{"compound": "γ-barium pentafluoroaluminate", "space_group": "No. 4", "method": "r2SCAN meta-GGA", "G [GPa]": 24.8, "Young's modulus (Y) [GPa]": 65.5, "Poisson's ratio (μ)": 0.32, "D_calc [g/cm³]": 4.59, "bulk modulus of elasticity [GPa]": 57.2, "universal anisotropy index A^U": 0.55, "expt.": "BaAlF5 (α, orthorhombic, P212121): density = 4.53 g/cm³ (powder)"}